AsSbSeTe2 (Imm2) | rev-vdW-DF2 | conventional cell volume: 571.9 Å³ | number of formula units Z: 4
AlAg (No. 166) | GGA-PBE | volume of the conventional unit cell (hexagonal axes): 102.9 Å³ | number of formula units Z: 3
LaScAl2O6 (P4/mmm) | MACE-MPA-0 (machine-learned potential) | cell volume (10 atoms): 103.7 Å³
Sn2GeSi (No. 24) | PET-OMAD-S (machine-learned potential) | conventional cell volume: 439.2 Å³ | number of formula units Z: 4 | volume per atom: 27.45 Å³
AgCuZnSnTe4 (No. 82) | r2SCAN+rVV10 | unit cell volume: 477.9 Å³ | number of formula units Z: 2
lanthanum niobate (LaNbO4) (No. 141) | r2SCAN+D3(BJ) | volume of the unit cell (24 atoms): 393.1 Å³ | volume per atom: 16.38 Å³
La2Ag5Al (R-3m) | PET-OMat-S (machine-learned potential) | volume of the unit cell (hexagonal axes, Z = 3): 546.5 Å³ | volume per atom: 22.77 Å³
Cd4La3GdPd8 (No. 166) | GGA-PBEsol | volume of the conventional unit cell (hexagonal axes, Z = 3): 1003 Å³
Ca4HgTe4S (No. 71) | GGA-PBEsol | cell volume V: 582.1 Å³ | number of formula units Z: 2 | volume per atom: 29.10 Å³
strontium tungstate (SrWO4) (No. 141) | HSE | conventional cell volume: 411.1 Å³ | number of formula units Z: 4
Pt5InAs (No. 123) | r²SCAN | unit-cell volume (7 atoms): 114.9 Å³
CoPd3As2 (P-62m) | r²SCAN | unit cell volume (18 atoms): 260.8 Å³
TlBi3O4Br4 (No. 38) | vdW-DF3-opt2 | cell volume: 503.5 Å³ | number of atoms in the cell: 24 | volume per atom: 20.98 Å³
CsTl3Sn4S6 (No. 4) | r²SCAN | cell volume V: 864.1 Å³ | number of formula units Z: 2
InGaAl2N3P (Cm) | r²SCAN | unit cell volume: 223.1 Å³ | number of formula units Z: 2 | volume per atom: 13.94 Å³
NbMoW2S3Se5 (No. 6) | DFT-LDA | unit cell volume: 229.3 Å³ | number of formula units Z: 1